First-principles data

When SrPdZn$_{4}$ [#51] is calculated with r2SCAN, the magnitude of e²qQ/h at the Pd site is 102 MHz and the frequency of the uppermost Pd NQR line is 27.8 MHz.
When YCo3GeB [P6/mmm] is calculated with r2SCAN, the second-order elastic constant C$_{11}$ is 322 GPa, the second-order elastic constant C$_{12}$ is 116 GPa, the second-order elastic constant C$_{13}$ is 95.3 GPa, the second-order elastic constant C$_{33}$ is 374 GPa and the second-order elastic constant C$_{44}$ is 104 GPa.
When Fe [Fd-3m] is calculated with r2SCAN, the real relative permittivity (n² − k²) at 633 nm is -7.6 and the imaginary part of the dielectric constant at a wavelength of 633 nm is 27.
When Mn2N [P-31m] (spins 120° order) is calculated with WC (remark: doubtful), the volume per atom is 9.6 Å³ per atom.
We ran r2SCAN on the (111) surface plane of NaCN phase III (terminated by N over Na) and found that its γ$_{surf}$ is 0.25 J/m².
We ran r2SCAN+U on MgMn$_{3}$O$_{7}$ [#148] and found that its K/G is 2.65, its longitudinal sound velocity is 6.24 km/s, its shear-wave speed c$_{s}$ is 3.13 km/s, its mean sound velocity v$_{m}$ is 3.51 km/s, its Debye characteristic temperature is 472 K and its theoretical minimum κ$_{L}$ is 1.4 W/m-K.
We ran r2SCAN on SrBi$_{2}$F$_{11}$ [#72] and found that its T$_{vis}$ of a 10 nm film is 99 %, its width of the hyperbolic region is 0.40 eV and its ⟨ε$_{2}$^inter⟩ (800–2500 nm) is 1.0.
We ran r2SCAN on Er$_{2}$CoGa$_{8}$ [#123] (remark: metallic, and in good metals electrons carry most of the heat) and found that its K/G is 1.67, its longitudinal sound velocity is 4.39 km/s, its shear-wave speed c$_{s}$ is 2.54 km/s, its mean sound velocity v$_{m}$ is 2.81 km/s, its Debye characteristic temperature is 324 K and its theoretical minimum κ$_{L}$ is 0.79 W/m-K.
When La2CoRu2Ni [C2/m] is calculated with optPBE-vdW, the density of states within about 0.2 eV of the Fermi energy is 0.792 states/eV per atom, the electron spin polarization in an energy window around E$_{F}$ is -11.23 % and the largest atomic spin magnetic moment is 1.037 Bohr magnetons.
We ran PET-OMAD-S (machine-learned potential) on Cu2ZnBr4 [P-42m] (remark: without LO-TO splitting) and found that its highest Γ-point phonon frequency is 206 1/cm.
When MgZnGeSe$_{4}$ [#82] is calculated with LDA (remark: doubtful), the m$_{e}$* is 0.22 m0.
When Sc$_{2}$FeCo$_{5}$B$_{2}$ [#127] is calculated with r2SCAN, the shear modulus is 124 GPa, the tensile modulus is 306 GPa, the ν is 0.23, the crystallographic density D$_{x}$ is 6.94 g/cc, the bulk modulus −V(∂P/∂V) is 191 GPa and the A^U is 0.04.
When C$_{8}$H$_{6}$Br$_{2}$Cl$_{2}$CuN$_{4}$ [#14] is calculated with r2SCAN+rVV10 shifted to the HSE06 gap, the theoretical excess of the optical onset over the energy gap is 0.09 eV, the direct absorption onset at α = 10 μm⁻¹ is 4.18 eV, the α$_{direct}$ at λ = 589 nm is 0.00 per μm and the limiting efficiency of a 0.5-micrometre-thick solar cell based on the direct absorption spectrum is 6.6 %.
We ran r2SCAN on BaSi$_{4}$O$_{9}$ [#188] and found that its electron Fröhlich coupling constant is 3.00, its binding energy of the electron polaron is 196 meV, its polaron-renormalized electron effective mass is 1.2 m0 and its mean longitudinal optical phonon energy is 62 meV.
We ran r2SCAN+rVV10 on amorphous Ge38In12Te50 (remark: a learned potential made the glass) and found that its specific heat capacity in the harmonic approximation at 500 K is 0.235 J g⁻¹ K⁻¹ and its specific heat capacity in the harmonic approximation at 600 K is 0.235 J g⁻¹ K⁻¹.
We ran r2SCAN + spin-orbit coupling on electron transport in As$_{2}$Se$_{2}$S [#12] (remark: The undoped crystal's own electrons and holes change the coefficient by 10 μV/K or more up to 10¹⁸ per cm³ at 900 K, and the second set's often at heavier doping and lower temperature too. Those values hang on the gap, and on giving electrons and holes the same relaxation time. r2SCAN usually makes a gap too narrow. HSE06 gives these bands a gap of 1.18 eV) and found that its thermopower at 300 K for a doping level of 1e+18 cm⁻³ is -362 μV/K, its thermopower at 300 K for a doping level of 1e+19 cm⁻³ is -190 μV/K, its thermopower at 300 K for a doping level of 1e+20 cm⁻³ is -81 μV/K and its thermopower at 300 K for a doping level of 1e+21 cm⁻³ is -22 μV/K.